Computed values

Ga27As25N2 in P1 was studied in r²SCAN, where its total spin moment equals 0.00 μB per formula unit.
Mn2CuNiSe4 in P-42m was studied in PBEsol (remark: another spin order may be lower), where its net magnetic moment equals 7.00 μB/formula unit.
Mn$_{6}$RuSn in P4/m was studied in r²SCAN, where its magnetic moment equals 0.00 μB/formula unit.
Within PBE, AuFeSe2 in R3m (remark: another spin order may be lower) is found to have a total magnetic moment of 3.74 μB per formula unit.
EuAu$_{3}$Ga in I4mm was studied in r²SCAN (remark: another spin order may be lower), where its total spin moment equals 7.02 μB/formula unit.
Within r²SCAN+rVV10, Tl$_{2}$Sn$_{2}$S$_{3}$ in C2/c is found to have a magnetic moment of 0.00 μB per formula unit.
Within PBEsol, Ti$_{3}$OsB$_{4}$ in Amm2 is found to have a total magnetic moment of 0.00 μB per formula unit.
ThMoPd$_{6}$ in P6$_{3}$/mmc was studied in r²SCAN, where its net magnetic moment equals 2.59 μB/formula unit.
Cs$_{2}$Li$_{2}$GeO$_{4}$ in P$\bar{1}$ was studied in r²SCAN, where its total magnetic moment equals 0.00 μB per formula unit.
Within r²SCAN+U, delta-manganese orthogermanate is found to have a total spin moment per formula unit of 0.00 μB.
Within PBEsol, CaLaMn$_{2}$O$_{6}$ in Fm$\bar{3}$m (remark: another spin order may be lower) is found to have a total spin moment of 6.86 μB per formula unit.
Within r²SCAN, Nb$_{2}$V$_{4}$ZnAl in R$\bar{3}$m is found to have a total magnetic moment of 0.00 μB/formula unit.
CaAu2(CN)4 in P2/m was studied in r²SCAN, where its magnetic moment equals 0.00 μB/formula unit.
Within r²SCAN, Ba$_{3}$HfO$_{5}$ in Aem2 is found to have a total magnetization of 0.00 μB per formula unit.
Within optB86b-vdW, ScSI in Pmmn is found to have a magnetic moment of 0.00 μB/formula unit.
Mg$_{3}$Zr$_{2}$N$_{4}$ in R$\bar{3}$m was studied in r²SCAN, where its net magnetic moment equals 0.00 μB per formula unit.
Within r²SCAN, La$_{2}$Mn$_{3}$Cu$_{9}$As$_{7}$ in P$\bar{6}$ is found to have a magnetic moment per formula unit of 0.00 μB.
zinc peroxide in Pa$\bar{3}$ was studied in HSE06, where its net magnetic moment equals 0.00 μB per formula unit.
Within r²SCAN, Zr$_{2}$Co$_{17}$ in P6$_{3}$/mmc is found to have a magnetic moment of 27.40 μB/formula unit.
Cd31Be8NbTe40 in P1 was studied in r²SCAN+rVV10 (remark: the magnetic order is undecided), where its magnetic moment equals 3.00 μB per formula unit.
KScO$_{2}$ in R$\bar{3}$m was studied in PBE, where its total magnetic moment equals 0.00 μB/formula unit.
Within r²SCAN, CoMnO4 in Cmmm (remark: the magnetic order is undecided) is found to have a magnetic moment per formula unit of 0.00 μB.
Within r²SCAN, LiNb$_{3}$O$_{6}$ in Immm is found to have a magnetic moment of 0.00 μB per formula unit.
Within HSE06, Na2SiO3 in Cmc21 is found to have a magnetic moment of 0.00 μB per formula unit.
Na$_{2}$Cu$_{2}$TiSe$_{4}$ in Cm was studied in PBE, where its total magnetic moment equals 0.00 μB/formula unit.
Within WC, CoPtPdNi in Cmmm (remark: another spin order may be lower) is found to have a magnetic moment per formula unit of 3.20 μB.
GdIn$_{7}$Se$_{20}$ in P1 was studied in r²SCAN+rVV10 (remark: the magnetic order is undecided), where its magnetic moment equals 7.0 μB per formula unit.
BaIr(PO$_{4}$)$_{2}$ in C2/m was studied in r²SCAN, where its total magnetization equals 0.00 μB per formula unit.
Within PBEsol, CeAg₂In Heusler compound (remark: other calculations of this phase find no net moment) is found to have a net magnetic moment of 0.50 μB/formula unit.
Within PBEsol, Mn$_{4}$Co$_{5}$ in I4/mmm (remark: another spin order may be lower) is found to have a magnetic moment of 16.95 μB/formula unit.
NaBO2 in P21/c was studied in r²SCAN, where its net magnetic moment equals 0.00 μB per formula unit.
MgVO$_{2}$ in R$\bar{3}$m was studied in r²SCAN, where its total magnetic moment per formula unit equals 0.00 μ_B.